DFT results

| Formula | Space group | System | Theory | DOS near EF (about ±0.4 eV) [states/eV per atom] |
|---|---|---|---|---|
| ordered Hf0.5Zr0.5Ga3 | P4/mmm | neutral Ga vacancy defect (next to 8 Ga, 2 Hf and 2 Zr), 32 atoms/cell | r2SCAN+SOC | 0.346 |
| Ca2Y3S6 | C2/m | neutral Ca vacancy defect, 33 atoms/cell | SG4 | 0.162 |